Simulation summary

HSE06+SOC gives holes in the valence band of Ni4Sb4TiZr2 in I-42m, tetragonal a Seebeck coefficient α for a doping density of 1e+18/cm³ at 300 K of 538 uV/K, a Seebeck coefficient α for a doping density of 1e+19/cm³ at 300 K of 340 uV/K, a Seebeck coefficient α for a doping density of 1e+20/cm³ at 300 K of 145 uV/K and a Seebeck coefficient α for a doping density of 1e+21/cm³ at 300 K of 55 uV/K.

HSE06+SOC predicts that holes in SnTe2S6 in C2/m has a Seebeck coefficient α for a doping density of 1e+18/cm³ at 300 K of 658 uV/K, a Seebeck coefficient α for a doping density of 1e+19/cm³ at 300 K of 460 uV/K, a Seebeck coefficient α for a doping density of 1e+20/cm³ at 300 K of 262 uV/K and a Seebeck coefficient α for a doping density of 1e+21/cm³ at 300 K of 81 uV/K.

r2SCAN+SOC gives holes in the valence band of Ge3O12Sb4 in I-43d, cubic a Seebeck coefficient α for a doping density of 1e+18/cm³ at 300 K of 685 uV/K, a Seebeck coefficient α for a doping density of 1e+19/cm³ at 300 K of 487 uV/K, a Seebeck coefficient α for a doping density of 1e+20/cm³ at 300 K of 290 uV/K and a Seebeck coefficient α for a doping density of 1e+21/cm³ at 300 K of 103 uV/K.

r2SCAN+SOC predicts that n-type conduction in Cu2S3SeSnZn in P1, triclinic (remark: The undoped crystal's own electrons and holes change the coefficient by 10 μV/K or more up to 10¹⁸ per cm³ at 600 K and up to 10¹⁹ at 900 K, and the second set's often at heavier doping and lower temperature too. Those values hang on the gap, and on giving electrons and holes the same relaxation time. r2SCAN usually makes a gap too narrow. HSE06 gives these bands a gap of 1.16 eV) has a Seebeck coefficient α for a doping density of 1e+18/cm³ at 300 K of -214 uV/K, a Seebeck coefficient α for a doping density of 1e+19/cm³ at 300 K of -77 uV/K and a Seebeck coefficient α for a doping density of 1e+20/cm³ at 300 K of -48 uV/K.

DFT-HSE06 gives n-type conduction in AgPbPr in P63mc, hexagonal a Seebeck coefficient α for a doping density of 1e+18/cm³ at 300 K of -16 uV/K, a Seebeck coefficient α for a doping density of 1e+19/cm³ at 300 K of -16 uV/K, a Seebeck coefficient α for a doping density of 1e+20/cm³ at 300 K of -17 uV/K and a Seebeck coefficient α for a doping density of 1e+21/cm³ at 300 K of -19 uV/K.

HSE06+SOC predicts that holes in ZnH2Se2O8 in P21/c (remark: The holes are so heavy that they may hop rather than move in bands, which the calculation assumes) has a Seebeck coefficient α for a doping density of 1e+18/cm³ at 300 K of 721 uV/K, a Seebeck coefficient α for a doping density of 1e+19/cm³ at 300 K of 523 uV/K, a Seebeck coefficient α for a doping density of 1e+20/cm³ at 300 K of 327 uV/K and a Seebeck coefficient α for a doping density of 1e+21/cm³ at 300 K of 148 uV/K.

HSE06+SOC gives n-type conduction in Ga2N4Sr3 in Pnna, orthorhombic a Seebeck coefficient α for a doping density of 1e+18/cm³ at 300 K of -327 uV/K, a Seebeck coefficient α for a doping density of 1e+19/cm³ at 300 K of -147 uV/K and a Seebeck coefficient α for a doping density of 1e+20/cm³ at 300 K of -40 uV/K.

HSE06+SOC gives electrons in Al2(CN2)3 in R-3c a Seebeck coefficient α for a doping density of 1e+18/cm³ at 300 K of -486 uV/K, a Seebeck coefficient α for a doping density of 1e+19/cm³ at 300 K of -290 uV/K, a Seebeck coefficient α for a doping density of 1e+20/cm³ at 300 K of -118 uV/K and a Seebeck coefficient α for a doping density of 1e+21/cm³ at 300 K of -33 uV/K.

HSE06+SOC predicts that holes in the valence band of PbSb2Te4 in R-3m, rhombohedral has a Seebeck coefficient α for a doping density of 1e+18/cm³ at 300 K of 222 uV/K, a Seebeck coefficient α for a doping density of 1e+19/cm³ at 300 K of 141 uV/K, a Seebeck coefficient α for a doping density of 1e+20/cm³ at 300 K of 108 uV/K and a Seebeck coefficient α for a doping density of 1e+21/cm³ at 300 K of 29 uV/K.

HSE06+SOC gives n-type conduction in GePtSe in Pca21, orthorhombic a Seebeck coefficient α for a doping density of 1e+18/cm³ at 300 K of -355 uV/K, a Seebeck coefficient α for a doping density of 1e+19/cm³ at 300 K of -181 uV/K, a Seebeck coefficient α for a doping density of 1e+20/cm³ at 300 K of -70 uV/K and a Seebeck coefficient α for a doping density of 1e+21/cm³ at 300 K of -31 uV/K.

r2SCAN+SOC predicts that n-type conduction in β-dipotassium ditelluride (remark: The undoped crystal's own electrons and holes change the coefficient by 10 μV/K or more up to 10¹⁸ per cm³ at 900 K, and the second set's often at heavier doping and lower temperature too. Those values hang on the gap, and on giving electrons and holes the same relaxation time. r2SCAN usually makes a gap too narrow. HSE06 gives these bands a gap of 1.19 eV) has a Seebeck coefficient α for a doping density of 1e+18/cm³ at 300 K of -388 uV/K, a Seebeck coefficient α for a doping density of 1e+19/cm³ at 300 K of -201 uV/K and a Seebeck coefficient α for a doping density of 1e+20/cm³ at 300 K of -70 uV/K.

HSE06+SOC predicts that n-type conduction in Hf3O8Sn in P2, monoclinic has a Seebeck coefficient α for a doping density of 1e+18/cm³ at 300 K of -504 uV/K, a Seebeck coefficient α for a doping density of 1e+19/cm³ at 300 K of -308 uV/K, a Seebeck coefficient α for a doping density of 1e+20/cm³ at 300 K of -132 uV/K and a Seebeck coefficient α for a doping density of 1e+21/cm³ at 300 K of -45 uV/K.

r2SCAN+SOC gives n-type conduction in ordered AgAlTe1.5S0.5 in C2, monoclinic a Seebeck coefficient α for a doping density of 1e+18/cm³ at 300 K of -279 uV/K, a Seebeck coefficient α for a doping density of 1e+19/cm³ at 300 K of -112 uV/K and a Seebeck coefficient α for a doping density of 1e+20/cm³ at 300 K of -31 uV/K.

r2SCAN+SOC predicts that holes in the valence band of CaMg2P2 in P-3m1, trigonal has a Seebeck coefficient α for a doping density of 1e+18/cm³ at 300 K of 434 uV/K, a Seebeck coefficient α for a doping density of 1e+19/cm³ at 300 K of 244 uV/K, a Seebeck coefficient α for a doping density of 1e+20/cm³ at 300 K of 107 uV/K and a Seebeck coefficient α for a doping density of 1e+21/cm³ at 300 K of 50 uV/K.

HSE06+SOC gives holes in TeSe5 in C2 a Seebeck coefficient α for a doping density of 1e+18/cm³ at 300 K of 579 uV/K, a Seebeck coefficient α for a doping density of 1e+19/cm³ at 300 K of 384 uV/K, a Seebeck coefficient α for a doping density of 1e+20/cm³ at 300 K of 205 uV/K and a Seebeck coefficient α for a doping density of 1e+21/cm³ at 300 K of 50 uV/K.

HSE06+SOC gives holes in the valence band of AsRhTi in F-43m, cubic a Seebeck coefficient α for a doping density of 1e+18/cm³ at 300 K of 557 uV/K, a Seebeck coefficient α for a doping density of 1e+19/cm³ at 300 K of 361 uV/K, a Seebeck coefficient α for a doping density of 1e+20/cm³ at 300 K of 182 uV/K and a Seebeck coefficient α for a doping density of 1e+21/cm³ at 300 K of 70 uV/K.

r2SCAN+SOC predicts that electrons in BaTa2O6 in P-31m (remark: The electrons are so heavy that they may hop rather than move in bands, which the calculation assumes) has a Seebeck coefficient α for a doping density of 1e+18/cm³ at 300 K of -832 uV/K, a Seebeck coefficient α for a doping density of 1e+19/cm³ at 300 K of -634 uV/K, a Seebeck coefficient α for a doping density of 1e+20/cm³ at 300 K of -436 uV/K and a Seebeck coefficient α for a doping density of 1e+21/cm³ at 300 K of -238 uV/K.

HSE06+SOC predicts that holes in the valence band of grumiplucite (Bi2HgS4) in C2/m, monoclinic has a Seebeck coefficient α for a doping density of 1e+18/cm³ at 300 K of 442 uV/K, a Seebeck coefficient α for a doping density of 1e+19/cm³ at 300 K of 252 uV/K, a Seebeck coefficient α for a doping density of 1e+20/cm³ at 300 K of 109 uV/K and a Seebeck coefficient α for a doping density of 1e+21/cm³ at 300 K of 83 uV/K.

r2SCAN+SOC gives electrons in AuInO2 in R-3m (remark: The undoped crystal's own electrons and holes change the coefficient by 10 μV/K or more up to 10¹⁸ per cm³ at 300 K, up to 10¹⁹ at 600 K and up to 10²⁰ at 900 K, and the second set's often at heavier doping and lower temperature too. Those values, of which some even have their sign reversed, hang on the gap, and on giving electrons and holes the same relaxation time. r2SCAN usually makes a gap too narrow. HSE06 gives these bands a gap of 0.95 eV) a Seebeck coefficient α for a doping density of 1e+18/cm³ at 300 K of -194 uV/K, a Seebeck coefficient α for a doping density of 1e+19/cm³ at 300 K of -198 uV/K and a Seebeck coefficient α for a doping density of 1e+20/cm³ at 300 K of -62 uV/K.

DFT-HSE06 gives electrons in Ba2SmNbO6 in Fm-3m a Seebeck coefficient α for a doping density of 1e+18/cm³ at 300 K of -661 uV/K, a Seebeck coefficient α for a doping density of 1e+19/cm³ at 300 K of -462 uV/K, a Seebeck coefficient α for a doping density of 1e+20/cm³ at 300 K of -266 uV/K and a Seebeck coefficient α for a doping density of 1e+21/cm³ at 300 K of -84 uV/K.

DFT-HSE06 gives n-type conduction in P14SnZn in Pnma, orthorhombic a Seebeck coefficient α for a doping density of 1e+18/cm³ at 300 K of -633 uV/K, a Seebeck coefficient α for a doping density of 1e+19/cm³ at 300 K of -434 uV/K, a Seebeck coefficient α for a doping density of 1e+20/cm³ at 300 K of -236 uV/K and a Seebeck coefficient α for a doping density of 1e+21/cm³ at 300 K of -57 uV/K.

HSE06+SOC gives holes in Ga2Se2S in Cc a Seebeck coefficient α for a doping density of 1e+18/cm³ at 300 K of 577 uV/K, a Seebeck coefficient α for a doping density of 1e+19/cm³ at 300 K of 380 uV/K, a Seebeck coefficient α for a doping density of 1e+20/cm³ at 300 K of 190 uV/K and a Seebeck coefficient α for a doping density of 1e+21/cm³ at 300 K of 63 uV/K.

HSE06+SOC gives n-type conduction in tetragonal lutetium digermanate a Seebeck coefficient α for a doping density of 1e+18/cm³ at 300 K of -378 uV/K, a Seebeck coefficient α for a doping density of 1e+19/cm³ at 300 K of -190 uV/K and a Seebeck coefficient α for a doping density of 1e+20/cm³ at 300 K of -57 uV/K.

HSE06+SOC gives n-type conduction in ordered Ba0.5Sr0.5O2 in C2/m, monoclinic a Seebeck coefficient α for a doping density of 1e+18/cm³ at 300 K of -489 uV/K, a Seebeck coefficient α for a doping density of 1e+19/cm³ at 300 K of -293 uV/K, a Seebeck coefficient α for a doping density of 1e+20/cm³ at 300 K of -119 uV/K and a Seebeck coefficient α for a doping density of 1e+21/cm³ at 300 K of -72 uV/K.